| compound | symmetry | theory | unit cell volume (hexagonal axes, 15 atoms) [Å³] |
|---|---|---|---|
| LiNO₃ | R32, no. 155 | r²SCAN | 148.5 |